Calculated properties

compound	space group	functional	width of hyperbolic range [eV]	mean interband ε2 from 800 to 2500 nm
monoclinic LaY2Cu4Ga2	C2/m	r²SCAN	0.00	44